DFT results

According to r2SCAN+rVV10, orthorhombic cesium selenocyanate [Pnma, #62] has an electron effective mass of 0.97 m_e.
At the r2SCAN+rVV10 level, tetragonal rubidium thallium manganese sulfide (RbTl2MnS4) [I-42m, #121] shows a nearest neighbours (Mn–S) of 2.25 Å, a nearest neighbours (Tl–S) of 2.80 Å and a nearest neighbours (Rb–S) of 3.23 Å.
At the r2SCAN+rVV10 level, monoclinic thallium yttrium iodide (TlYI4) [C2/m, #12] shows a hole density of states mass of 0.89 m_e, an effective density of valence states at 300 K of 2.1e+19 per cm³ and a distance to the next valence band of 0.49 eV.
According to r2SCAN+rVV10, Ba4PtSeBr2 [P2/m] has a states at the Fermi level of 0.39 per eV per atom.